Simulation summary

- LaGd2Mg3Ir3 (space group Amm2, no. 38): DFT-r2SCAN energy above hull 7 meV/atom, cohesive energy 4.93 eV/atom, states at Fermi level 0.46 per eV per atom, unenhanced Sommerfeld coefficient 9.81 mJ/(mol K²), density 9.56 g/cm³, formation energy with spin-orbit coupling -0.632 eV/atom
- Pt2InBi (space group P-6m2, no. 187): r²SCAN, harmonic, at constant volume harmonic heat capacity at 298 K by r2SCAN 97.6 J/(mol K)
- rubidium tetrafluoromanganate(II) (Rb2MnF4) (space group I4/mmm, no. 139): r²SCAN+U vibrational entropy (50 K) 28.7 J/(mol K), vibrational entropy (100 K) 85.4 J/(mol K), vibrational entropy (200 K) 175.7 J/(mol K), vibrational entropy (298 K) 238.0 J/(mol K), vibrational entropy (600 K) 354.9 J/(mol K), vibrational entropy (1000 K) 443.1 J/(mol K)
- Sc2S (space group P4/nmm, no. 129): DFT-r2SCAN energy above hull 21 meV/atom, cohesive energy 5.06 eV/atom, states at Fermi level 0.45 per eV per atom, unenhanced Sommerfeld coefficient 3.21 mJ/(mol K²), density 3.28 g/cm³
- MgGa4Al (space group P-6m2, no. 187): DFT-r2SCAN energy above hull 87 meV/atom, cohesive energy 2.77 eV/atom, states at Fermi level 0.31 per eV per atom, unenhanced Sommerfeld coefficient 4.38 mJ/(mol K²), density 5.00 g/cm³
- LaScCu2 (space group R-3m, no. 166): DFT-r2SCAN energy above hull 62 meV/atom, cohesive energy 4.09 eV/atom, states at Fermi level 0.60 per eV per atom, unenhanced Sommerfeld coefficient 5.68 mJ/(mol K²), density 5.91 g/cm³
- neptunium dodecaboride (NpB12) (space group Fm-3m, no. 225): DFT-r2SCAN energy above hull 0.0 meV/atom, cohesive energy 6.31 eV/atom, states at Fermi level 0.28 per eV per atom, unenhanced Sommerfeld coefficient 8.7 mJ/(mol K²), density 5.81 g/cm³, formation energy with spin-orbit coupling -0.263 eV/atom
- Ni3Cu (space group Cmmm, no. 65): DFT-r2SCAN energy above hull 97 meV/atom, cohesive energy 4.37 eV/atom, states at Fermi level 0.97 per eV per atom, unenhanced Sommerfeld coefficient 9.12 mJ/(mol K²), density 9.21 g/cm³
- Y3ZnN (space group Cmcm): DFT-r2SCAN energy above hull 71 meV/atom, cohesive energy 4.63 eV/atom, states at Fermi level 0.45 per eV per atom, unenhanced Sommerfeld coefficient 5.35 mJ/(mol K²), density 5.36 g/cm³
- ZrCo7 (space group P-6m2, no. 187): PBEsol+DMFT electronic heat capacity coefficient γ 61.936 mJ/(mol K²)
- Ba2MnAu3Sb4 (space group P-4m2): r²SCAN+rVV10 energy above hull 34 meV/atom, cohesive energy 3.73 eV/atom, states at Fermi level 0.14 per eV per atom, unenhanced Sommerfeld coefficient 3.2 mJ/(mol K²), density 8.87 g/cm³, formation energy with spin-orbit coupling -0.674 eV/atom
- Rh3NiGa2 (space group P-3m1, no. 164): PBEsol+DMFT electronic heat capacity coefficient γ 26.712 mJ/(mol K²)
- TiSnTe4 (space group P3m1, no. 156): PBEsol+DMFT electronic heat capacity coefficient γ 6.588 mJ/(mol K²)
- amorphous 70.7HfO2·12.2Y2O3·9.8Nb2O5·7.3ZrO2: r²SCAN+rVV10 (remark: a learned potential made the glass) vibrational entropy at 300 K 2.42 k_B per atom, zero-point energy 67.3 meV/atom
- YNb3O6 (space group P-62m, no. 189): r²SCAN, harmonic, at constant volume harmonic heat capacity at 298 K by r2SCAN 184 J/(mol K)
- Y2W2O7 (space group C2/m, no. 12): r²SCAN+U vibrational entropy (50 K) 14 J/(mol K), vibrational entropy (100 K) 57 J/(mol K), vibrational entropy (200 K) 148 J/(mol K), vibrational entropy (298 K) 226 J/(mol K), vibrational entropy (600 K) 393 J/(mol K), vibrational entropy (1000 K) 526 J/(mol K)
- LiAlB2O5 (space group C2/c, no. 15): DFT-r2SCAN vibrational entropy (50 K) 7.2 J/(mol K), vibrational entropy (100 K) 28.8 J/(mol K), vibrational entropy (200 K) 77.4 J/(mol K), vibrational entropy (298 K) 122.4 J/(mol K), vibrational entropy (600 K) 233.1 J/(mol K), vibrational entropy (1000 K) 333.0 J/(mol K)
- Ho4PdGa12 (space group Im-3m, no. 229): PET-OMat, by thermodynamic integration melting point by a universal potential 1084 K, heat of fusion by a universal potential 301 kJ/mol, change of volume on melting by a universal potential 8.2 %
- diyttrium carbide (Y2C) (space group P63/mmc, no. 194): DFT-r2SCAN energy above hull 34 meV/atom, cohesive energy 5.67 eV/atom, states at Fermi level 0.41 per eV per atom, unenhanced Sommerfeld coefficient 2.88 mJ/(mol K²), density 4.50 g/cm³
- ordered Mg0.5Cd0.5Se (space group I-42d, no. 122): DFT-PBEsol lowest optical phonon at the zone centre (negative if imaginary) 49.03 cm⁻¹, mean electronic relative permittivity 5.895, mean linear thermal expansion coefficient at 300 K 3.581 10⁻⁶/K, mean Grüneisen parameter at 300 K 0.371, heat capacity at constant pressure at 300 K 47.12 J/(mol K), entropy at 298.15 K 76.70 J/(mol K)
- Fe2CoAlC (space group P4/mmm, no. 123), at p = 6 GPa: PBEsol+DMFT electronic heat capacity coefficient γ 26.710 mJ/(mol K²)
- Fe2Pd8In (space group C2/m, no. 12): DFT-r2SCAN energy above hull 21 meV/atom, cohesive energy 4.31 eV/atom, states at Fermi level 0.53 per eV per atom, unenhanced Sommerfeld coefficient 13.8 mJ/(mol K²), density 10.87 g/cm³
- Zn4Ta2O9 (space group P-3c1): r²SCAN, quasi-harmonic to first order, at constant pressure, with the electrons' part, if any heat capacity at constant pressure at 300 K by r2SCAN 300 J/(mol K)
- ErTaO4 (space group P2/c): DFT-r2SCAN vibrational entropy (50 K) 8.4 J/(mol K), vibrational entropy (100 K) 31.2 J/(mol K), vibrational entropy (200 K) 79.2 J/(mol K), vibrational entropy (298 K) 120.0 J/(mol K), vibrational entropy (600 K) 209.4 J/(mol K), vibrational entropy (1000 K) 282.0 J/(mol K)
- ZrV4Mn5 (space group P4/mmm): DFT-r2SCAN energy above hull 17 meV/atom, cohesive energy 4.24 eV/atom, states at Fermi level 0.65 per eV per atom, unenhanced Sommerfeld coefficient 15.2 mJ/(mol K²), density 6.54 g/cm³
- PdRh3Ni4As2P2 (space group I4mm): PBEsol+DMFT electronic heat capacity coefficient γ 9.78 mJ/(mol K²)
- TiAgIn2 (space group P4/mmm, no. 123): DFT-r2SCAN energy above hull 33 meV/atom, cohesive energy 3.25 eV/atom, states at Fermi level 0.33 per eV per atom, unenhanced Sommerfeld coefficient 3.12 mJ/(mol K²), density 8.22 g/cm³
- Ba8Ag2Ga (space group Cm, no. 8): DFT-r2SCAN energy above hull 67 meV/atom, cohesive energy 2.38 eV/atom, states at Fermi level 0.89 per eV per atom, unenhanced Sommerfeld coefficient 23.2 mJ/(mol K²), density 4.19 g/cm³
- Pt4CoAl5 (space group P4/mmm, no. 123), strained +3% in shear between [001] and [100]: PBEsol+DMFT electronic heat capacity coefficient γ 13.43 mJ/(mol K²)
- Pd12Pt3Cu (space group P4/mmm): DFT-r2SCAN energy above hull 15 meV/atom, cohesive energy 4.41 eV/atom, states at Fermi level 1.29 per eV per atom, unenhanced Sommerfeld coefficient 48.8 mJ/(mol K²), density 13.49 g/cm³, formation energy with spin-orbit coupling -0.031 eV/atom
- MnAlB (space group Cmcm, no. 63), double counting: fixed, bands: r2scan, kelvin: 600: r²SCAN+DMFT at 600 K with a fixed double counting magnetic ions' share of the states at the poorer edge of the gap by DMFT, taken as 0 if there is no gap or a wide band sets it 0.00 %, electronic heat capacity coefficient by DMFT 15.6 mJ/(mol K²)
- Mo4Mn (space group I4/m, no. 87): DFT-r2SCAN energy above hull 70 meV/atom, cohesive energy 5.08 eV/atom, states at Fermi level 0.72 per eV per atom, unenhanced Sommerfeld coefficient 8.50 mJ/(mol K²), density 9.55 g/cm³